Simulation summary

crystal; space group; functional; remark; result
Hg₃O₈Si₄; R-3m, no. 166; hybrid DFT (HSE06); -; net moment per formula unit 0.00 μB
Cu₄Fe₃In; Pmmm, no. 47; DFT (r2SCAN); another spin order may be lower; magnetic moment 8.22 μB per formula unit
KLi2Ag3S3; P63/mcm; r²SCAN+rVV10; -; net moment 0.00 μB/formula unit
Co₄FeMn₃Sb₂; R-3m, no. 166; DFT (r2SCAN); -; magnetic moment 15.0 μB per formula unit
L10 iron platinum; -; LAK; -; total spin moment 3.65 μB per formula unit
SmPdGa; Pnma; DFT (r2SCAN); 4f moments left out; magnetic moment 0.00 μB per formula unit
CoGe₂LaPd; I-4m2, no. 119; DFT (r2SCAN); -; net magnetic moment 0.00 μB per formula unit
HfS₄V; P2/m, no. 10; DFT-LDA; -; magnetic moment 0.92 μB/formula unit
GaTc₃Th₂; Cmcm, no. 63; DFT (r2SCAN); -; net moment 0.00 μB/formula unit
AgAlSb₂Sr; P3m1, no. 156; hybrid DFT (HSE06); -; total spin moment per formula unit 0.00 μB
AlKNi₂O₆; P-31m, no. 162; r²SCAN+rVV10; -; magnetic moment 0.00 μB/formula unit
S₆Se₄VW₄; P3m1, no. 156; HISS; another spin order may be lower; total spin moment 1.61 μB per formula unit
AgZn2GaSe4; I-42m; r²SCANh; -; magnetic moment 0.00 μB per formula unit
LaSb2; Cmce; DFT (r2SCAN); -; net moment per formula unit 0.00 μB
BFe₃Mn; Pbcm, no. 57; DFT (r2SCAN); -; total spin moment 10.6 μB per formula unit
F₆LiPdTl; R-3, no. 148; DFT (r2SCAN); -; net moment per formula unit 0.00 μB